Computed values

According to DFT (r2SCAN), Ir4Ag2B3 in Amm2 has an interband ε2 (0.5 eV) of 31, an interband ε2 (0.75 eV) of 35, an interband ε2 (1 eV) of 28, an interband ε2 (1.25 eV) of 21, an interband ε2 (1.5 eV) of 17 and an interband ε2 (2 eV) of 14.

According to DFT (r2SCAN), LaMg2GaSn in I4mm has an interband ε2 (3 eV) of 13 and an interband ε2 (5 eV) of 8.2.

At the r2SCAN+rVV10 level, Cu4GaTe5 in R3m shows an interband ε2 (3 eV) of 3.7 and an interband ε2 (5 eV) of 12.

At the DFT (r2SCAN) level, Ti3Ta2Ge3 in P6_3/mcm shows an interband ε2 (0.5 eV) of 55, an interband ε2 (0.75 eV) of 33, an interband ε2 (1 eV) of 35, an interband ε2 (1.25 eV) of 40, an interband ε2 (1.5 eV) of 30 and an interband ε2 (2 eV) of 19.